{"formula": "LiTlSb", "sg": "F-43m, No. 216", "xc": "r2SCAN, from the optical spectrum", "plasma frequency ω_p of the free electrons [eV]": 6.66}
{"formula": "Rb2Pt3Au2", "sg": "R-3m, No. 166", "xc": "r2SCAN", "density ρ [g cm⁻³]": 10.70, "cohesive energy [eV/atom]": 3.70, "DOS at E_F [per eV per atom]": 0.69}
{"formula": "Hg3Al2S2Br4", "sg": "P-1, No. 2", "xc": "r2SCAN+rVV10", "density ρ [g cm⁻³]": 5.64, "formation energy ΔE_cp relative to the most competing phases [meV atom⁻¹]": -9, "cohesive energy [eV/atom]": 2.86}
{"formula": "stishovite (SiO2)", "sg": "P42/mnm, No. 136", "case": "-2.4% strain applied along the [110] axis", "xc": "GLLB-SC", "hole effective mass (harmonic mean over directions) [m0]": 1.565}